Calculated properties

- BeAg2TiSe4 in I-4: SCAN+rVV10 unit cell volume 366.3 Å³, number of atoms in the cell 16, volume per atom 22.89 Å³